Formula; Space group; Theory; Remark; Formation energy referenced to the P-31m phases of SnBiTe3 and SiBiTe3 [meV/atom]
SnSiBi2Te6; P31m; LDA; doubtful: it includes the strain energy of another functional's geometry; 5.546